Computed values

| Crystal | Symmetry | Theory | ⟨q_Bader⟩(Sr) [e] | ⟨q_Bader⟩(Ru) [e] | ⟨q_Bader⟩(B) [e] |
|---|---|---|---|---|---|
| B4 Ru5 Sr2 | Fmmm | r²SCAN | 1.35 | -0.28 | -0.33 |